{"formula": "KCrSnS4", "sg": "Pm", "case": "at 600 K", "xc": "r2SCAN", "single-grain lattice thermal conductivity κl (a axis, 100 nm grain) [W m⁻¹ K⁻¹]": 1.5, "single-grain lattice thermal conductivity κl (b axis, 100 nm grain) [W m⁻¹ K⁻¹]": 2.1, "intragrain lattice thermal conductivity along c for a grain size of 100 nm [W m⁻¹ K⁻¹]": 0.48}
{"formula": "La2MgRh4Sb3", "sg": "P-4m2, No. 115", "xc": "r2SCAN", "incompressibility [GPa]": 119}
{"formula": "monoclinic AlNbO4", "case": "N(O), site multiplicity 4, Wyckoff letter i, coordinates 0.36, 0, 0.3", "xc": "r2SCAN with HSE06 band edges", "photoluminescence linewidth at 300 K for recombination of a conduction-band electron with the defect in charge state 0 [eV]": 0.70}
{"formula": "TiPdSi", "sg": "P21/m", "xc": "r2SCAN", "partial DOS of Ti 3d states at EF per eV and Ti atom": 0.83, "partial DOS of Pd 4d states at EF per eV and Pd atom": 0.13, "partial DOS of Si 3p states at EF per eV and Si atom": 0.092}
{"formula": "Mn3(BO3)2", "sg": "Pnnm, No. 58", "case": "(0 1 0) slab, outermost layer O, subsurface B, 2 O and 3 Mn", "xc": "r2SCAN+U", "offset of occupied surface levels above the VB edge [eV]": 0.85, "E_CBM − ESS (lowest unoccupied surface state) [eV]": 0.47, "mean of the two principal surface stresses (tension positive) [N/m]": 0.7}
{"formula": "Ti4ZnIn3", "sg": "P4/mmm, No. 123", "xc": "r2SCAN", "In 5p PDOS per atom integrated over occupied states": 2.5, "indium 5p band centre (filled states only, Fermi level at zero) [eV]": -3.23}
{"formula": "Ba2RhIrZn6", "sg": "R-3m, No. 166", "xc": "r2SCAN", "N(EF) including spin-orbit coupling [per eV per atom]": 0.45}
{"formula": "AgZn(SeO4)2", "sg": "C2/m", "xc": "r2SCAN", "effective mass of holes along c* [m_0]": 1.6, "mh* along b [m_0]": 1.8, "hole effective mass along the a axis [m_0]": 3.1}
{"formula": "Heusler LuPd2In", "sg": "Fm-3m, No. 225", "xc": "r2SCAN", "absorption cross section per unit volume of a small sphere in water from 400 to 700 nm [μm²/μm³]": 35, "absorption cross section per unit volume of a small sphere in water from 700 to 1350 nm [μm²/μm³]": 3.7}
{"formula": "Bi4Te3Se3", "sg": "Cm", "xc": "HSE06 + SOC", "undoped electrical conductivity over relaxation time along the third principal axis at 300 K [×10¹⁸ per Ω m s]": 0.0086, "undoped electrical conductivity over relaxation time along the third principal axis at 600 K [×10¹⁸ per Ω m s]": 0.20, "undoped electrical conductivity over relaxation time along the third principal axis at 900 K [×10¹⁸ per Ω m s]": 0.69}
{"formula": "LaScTeO6", "sg": "P-31c, No. 163", "xc": "r2SCAN", "second-order elastic constant C11 [GPa]": 244, "second-order elastic constant C12 [GPa]": 119, "second-order elastic constant C13 [GPa]": 91.7, "second-order elastic constant C33 [GPa]": 157, "second-order elastic constant C44 [GPa]": 59.8, "second-order elastic constant C15 [GPa]": 21.2}
{"formula": "CsCl-type TmCd", "sg": "Pm-3m, No. 221", "xc": "r2SCAN", "bare conduction-electron plasma energy Ep [eV]": 4.79, "lowest plasmon frequency [eV]": 12.64, "plasmonic quality factor −ε1/ε2 at 633 nm": 0.05, "solar absorptivity of the opaque material [%]": 46, "visible light transmittance of a 10 nm film [%]": 29, "interband ε2 averaged over 800–2500 nm": 13}
{"formula": "Sb on GaN(0001)", "xc": "r2SCAN with HSE06 band edges", "remark": "this method failed its lab check", "φBn [eV]": 0.46, "φBp [eV]": 2.70}
{"formula": "Ti2MoGe6", "sg": "C222, No. 21", "case": "ε_biax = +0.5% in the (001) plane", "xc": "r2SCAN", "atomic volume [A^3/atom]": 15.6}
{"formula": "TiSn2S4Se2", "sg": "P-3m1, No. 164", "xc": "vdW-DF-cx", "theoretical lowest direct band-gap energy E_dir [eV]": 0.447}
{"formula": "monolayer InSe on Cd(0001)", "xc": "r2SCAN+rVV10", "unrelaxed work of separation W_sep [J/m²]": 0.379, "equilibrium interlayer distance deq [angstrom]": 3.26, "work function Φ of the contact [eV]": 3.89, "vacuum level change (sheet-covered minus bare surface) [eV]": 0.269}